MS-B86bl run on A15 Nb3Rh finished: calculated band gap = 0.00 eV [observed: band gap = 0 eV (A15, a metal, no gap)]
DFT-r2SCAN run on Sn6GeC5 (P3m1) finished: calculated band gap = 0.00 eV